DFT results

r2SCAN predicts that Ti3C (space group R-3c) has a lowest optical phonon frequency at Γ (imaginary shown as negative) of -72.30 1/cm.
r2SCAN+rVV10 predicts that BeSiS3 (space group C222) has a heat of formation of -0.9 eV/atom.
r2SCAN+rVV10 with HSE06 band edges predicts that F-43m InSb(110) on P-3m1 ZrSe2(0001) has a valence-band edge of InSb above that of ZrSe2 of 0.783 eV and a conduction-band edge of InSb above that of ZrSe2 of 0.0263 eV.
r2SCAN gives YRhIn (space group Pnma) an interband contribution to ε2 at 3 eV of 13 and an interband contribution to ε2 at 5 eV of 6.4.
GW (G₀W₀@HSE06) predicts that Ca2Ga2O5 (space group Ima2) ((001) biaxial strain, ε = -2%) has a calculated smallest direct gap of 5.183 eV.
r2SCAN predicts that CsBaSiO3(OH) (space group P21) has a principal component of the electric field gradient at the cesium site of -5.54 ×10²¹ V/m², an EFG asymmetry parameter η at the Cs site of 0.89, an abs(CQ) for Cs of 0.459 MHz, a position of the highest-frequency peak in the cesium NQR spectrum of 0.090 MHz, a principal component of the electric field gradient at the barium site of 12.4 ×10²¹ V/m² and an EFG asymmetry parameter η at the Ba site of 0.90.
r2SCAN gives Gd2TiO5 (space group Pnma) (at 300 K) a κL of 6.7 W m⁻¹ K⁻¹, a lattice thermal conductivity κ_pure of isotopically pure material of 6.7 W m⁻¹ K⁻¹, a lattice contribution to the thermal conductivity with 100 nm grains of 3.8 W m⁻¹ K⁻¹, a lattice component of thermal diffusivity of 2.9 mm²/s, a volumetric heat capacity at constant volume of 2.34 MJ/(m³ K) and a heat-capacity-weighted anharmonic linewidth-to-frequency ratio in percent of 2.2.
r2SCAN with HSE06 band edges gives Nb3Pt on amorphous HfSiO4 (remark: a learned potential made the glass; doubtful) a Schottky barrier Φp of 4.681 eV.